DFT results

According to r2SCAN+rVV10, CsGdAuTe<sub>3</sub> (Cmcm) has a Gd 5d partial density of states at the Fermi level per eV per Gd atom of 0.15, a Gd 4f partial density of states at the Fermi level per eV per Gd atom of 0.053, an Au 5d partial density of states at the Fermi level per eV per Au atom of 0.38, a Te 5s partial density of states at the Fermi level per eV per Te atom of 0.005 and a Te 5p partial density of states at the Fermi level per eV per Te atom of 0.75.
At the DFT-r2SCAN level, Ca<sub>5</sub>Ir<sub>3</sub>O<sub>12</sub> (P-62m) shows a Ca 3d partial density of states at the Fermi level per eV per Ca atom of 0.020, an Ir 5d partial density of states at the Fermi level per eV per Ir atom of 0.58 and an O 2p partial density of states at the Fermi level per eV per O atom of 0.090.